formula, space group, method, result
K₂O₄Re, I4/mmm, DFT-r2SCAN, unit-cell volume 203.7 Å³; number of formula units Z 2; volume per atom 14.55 Å³
Sc3InO, Pm-3m, DFT-r2SCAN, unit-cell volume (5 atoms) 87.72 Å³; volume per atom 17.54 Å³